[vdW-DF3-opt1] Zn3IrSn8 (Pm-3m): conventional cell volume = 282.8 Å³, number of atoms in the cell = 12, volume per atom = 23.57 Å³
[PET-OMat-S (machine-learned potential)] MoPt3Si5 (P3m1): conventional cell volume (9 atoms) = 149.4 Å³, volume per atom = 16.60 Å³
[SevenNet-l3i5 (machine-learned potential)] Rb5TlC2O6F2 (Pm): conventional cell volume (Z = 1) = 321.2 Å³, volume per atom = 20.07 Å³
[HISS+SOC] Ti3TaMg2C2 (P3m1): conventional cell volume (Z = 1) = 121.5 Å³
[PET-OMat-S (machine-learned potential)] W4Nb3ReSn4 (Amm2): conventional cell volume (Z = 2) = 477.2 Å³
[HSE06+D3] Tl2TiO5 (Pnma): conventional cell volume (Z = 4) = 397.1 Å³
[SevenNet-0 (machine-learned potential)] TaWMoAs3 (P3m1): conventional cell volume = 101.1 Å³, number of atoms in the cell = 6
[DFT-PBEsol] Ga4SbAs2P (P-42m): conventional cell volume (8 atoms) = 187.1 Å³